Calculated properties

Crystal & Space group & Case & Theory & Result \\
\hline
Mo2Na2O12TlW2 & Pmma, No. 51 & - & DFT (r2SCAN) & contrast of the reflectance between polarisations at 555 nm 3 points \\
O4TiV & Pmn21, No. 31 & - & r2SCAN+U and HSE06 & elastic constant (C44) 70.9 GPa; elastic constant (C55) 36.3 GPa; elastic constant (C66) 62.4 GPa \\
B6MnO12Ra2 & R-3, No. 148 & - & r2SCAN+U & electrons per atom (filled shells, Mn 3d) 5.2; band centre from the valence band top (filled shells, Mn 3d) -1.91 eV; electrons per atom (filled shells, B 2p) 1.1; band centre from the valence band top (filled shells, B 2p) -6.46 eV; electrons per atom (filled shells, O 2p) 5.0; band centre from the valence band top (filled shells, O 2p) -4.43 eV \\
CGa6Ti10 & P-31m, No. 162 & - & DFT (r2SCAN) & net moment 0.00 μB per atom \\
CHLiO2 & C2/c, No. 15 & - & r2SCAN+rVV10 & mean Bader basin volume (Li) 3.1 Å³; mean Bader basin volume (H) 7.9 Å³; mean Bader basin volume (C) 6.3 Å³; mean Bader basin volume (O) 18.5 Å³ \\
AgInS4Zn2(110) surface & I-4, No. 82 & slab: large & the study of adsorption in HSE06+D4 (starting from r2SCAN's structures) & adsorption energy of CO by HSE06+D4 -0.66 eV \\
MgNi2O4 & Pbcm, No. 57 & - & r2SCAN+U & site moments (Ni) 1.03 μB \\
PdY2Zn16 & R3m, No. 160 & - & DFT (r2SCAN) & electrons per atom (filled shells, Y 4d) 2.9; band centre from the Fermi level (filled shells, Y 4d) -2.07 eV; electrons per atom (filled shells, Pd 4d) 9.6; band centre from the Fermi level (filled shells, Pd 4d) -3.19 eV; electrons per atom (filled shells, Zn 3d) 10; band centre from the Fermi level (filled shells, Zn 3d) -7.68 eV \\
N16Ti3V4Zn9 & P-4, No. 81 & - & DFT (r2SCAN) & density 5.19 g/cm³; energy above competing phases 50 meV/atom; cohesive energy 4.61 eV/atom; states at Fermi level 0.25 per eV per atom \\
MgNiO6Te2 & C2/c, No. 15 & - & r2SCAN+U & electron density of states mass 3.8 m_e; effective density of conduction states at 300 K 1.9e+20 per cm³; distance to the next conduction band of its spin 0.01 eV; hole mass 2.7 m_e; hole density of states mass 2.9 m_e; effective density of valence states at 300 K 1.3e+20 per cm³ \\
Ba3HfO9Zr2 & P-3m1, No. 164 & - & GW (G0W0 from r2SCAN) & computed band gap 5.33 eV \\
Pm-3m Ca3PN(110) on a Fd-3m Ge(110) substrate & - & - & r2SCAN+rVV10 & work of separation 1.48 J/m²; shortest distance across 1.85 Å; interface dipole -2.55 eV \\